{"compound": "Li₂RuCl₆", "space_group": "#148", "method": "r2SCAN+D3(BJ)", "remark": "another spin order may be lower", "magnetic moment per formula unit [μB]": 2.00}
{"compound": "Fe3Al", "space_group": "Fm-3m", "method": "r2SCAN", "magnetic moment per formula unit [μB]": 7.33}
{"compound": "MgTbNi", "space_group": "#63", "method": "PBEsol", "remark": "other calculations of this phase find no net moment", "magnetic moment per formula unit [μB]": 6.13}
{"compound": "NH4K3Na3Tl3Be4InAlF22", "space_group": "P1", "method": "r2SCAN+rVV10", "magnetic moment per formula unit [μB]": 0.00}
{"compound": "Ir₂FeGa", "space_group": "#63", "method": "r2SCAN", "magnetic moment per formula unit [μB]": 0.00}
{"compound": "L10 MnGa", "space_group": "P4/mmm", "method": "AM05", "remark": "other calculations of this phase find no net moment", "magnetic moment per formula unit [μB]": 2.55}
{"compound": "BeTaTe", "space_group": "Cmcm", "method": "r2SCAN", "magnetic moment per formula unit [μB]": 0.00}
{"compound": "CsRbF", "space_group": "#164", "method": "vdW-DF3-opt2", "magnetic moment per formula unit [μB]": 0.00}
{"compound": "K₃Cu₂NpCl₉", "space_group": "#12", "method": "r2SCAN+rVV10", "magnetic moment per formula unit [μB]": 0.00}
{"compound": "double perovskite La₂CuRhO₆", "method": "r2SCAN", "magnetic moment per formula unit [μB]": 2.0}
{"compound": "Tm₂Ni₂O₇", "space_group": "#227", "method": "r2SCAN+U", "remark": "4f moments left out", "magnetic moment per formula unit [μB]": 0.00}
{"compound": "CrMn6Al5", "space_group": "Cmmm", "method": "r2SCAN", "magnetic moment per formula unit [μB]": 0.00}
{"compound": "K2CoNiF6", "space_group": "Fm-3m", "method": "r2SCAN", "remark": "another spin order may be lower", "magnetic moment per formula unit [μB]": 1.0}
{"compound": "V6GaAs", "space_group": "F4132", "method": "r2SCAN+rVV10", "magnetic moment per formula unit [μB]": 0.00}
{"compound": "CaY₆Te₈", "space_group": "#225", "method": "r2SCAN+rVV10", "magnetic moment per formula unit [μB]": 0.00}
{"compound": "Sr16Hf7PoO32", "space_group": "P2/m", "method": "r2SCAN", "magnetic moment per formula unit [μB]": 0.00}
{"compound": "CaAgTe₂", "space_group": "#194", "method": "r2SCAN", "magnetic moment per formula unit [μB]": 0.00}
{"compound": "Mn₈P₂Sb₅As", "space_group": "#8", "method": "HSE06", "remark": "another spin order may be lower", "magnetic moment per formula unit [μB]": 25.11}
{"compound": "YMnFe₄S₄", "space_group": "#10", "method": "r2SCAN", "magnetic moment per formula unit [μB]": 16.0}
{"compound": "KPu(AsO₄)₂", "space_group": "#12", "method": "r2SCAN", "magnetic moment per formula unit [μB]": 3.0}
{"compound": "Sc₄Mo₃", "space_group": "#148", "method": "r2SCAN", "magnetic moment per formula unit [μB]": 0.00}
{"compound": "Cs₃Bi₂Ta₃O₁₂", "space_group": "#166", "method": "r2SCAN", "magnetic moment per formula unit [μB]": 0.00}
{"compound": "Li₂IrO₃", "space_group": "#12", "method": "AM05", "remark": "other calculations of this phase find no net moment", "magnetic moment per formula unit [μB]": 1.00}
{"compound": "Mn₂SnO₄", "space_group": "#74", "method": "r2SCAN+U", "magnetic moment per formula unit [μB]": 0.00}
{"compound": "H₅O₂I", "space_group": "#8", "method": "r2SCAN+rVV10", "magnetic moment per formula unit [μB]": 0.00}
{"compound": "Li₃Bi₃Te₂O₁₂", "space_group": "#230", "method": "r2SCAN", "magnetic moment per formula unit [μB]": 0.00}
{"compound": "LiGdHg₁₆Be₂Se₂₀", "space_group": "#1", "method": "r2SCAN+rVV10", "remark": "the magnetic order is undecided", "magnetic moment per formula unit [μB]": 7.00}
{"compound": "La₂WO₆", "space_group": "#61", "method": "r2SCAN+rVV10", "magnetic moment per formula unit [μB]": 0.00}
{"compound": "Ni₃Cu", "space_group": "#12", "method": "vdW-DF2", "magnetic moment per formula unit [μB]": 1.35}
{"compound": "antiperovskite Mn₃GaC", "space_group": "#221", "method": "PBEsol", "remark": "other calculations of this phase find no net moment", "magnetic moment per formula unit [μB]": 3.91}
{"compound": "Zr₂As", "space_group": "#139", "method": "r2SCAN", "magnetic moment per formula unit [μB]": 0.00}
{"compound": "Li₇AlNb₂O₁₀", "space_group": "#2", "method": "PBE0", "magnetic moment per formula unit [μB]": 0.00}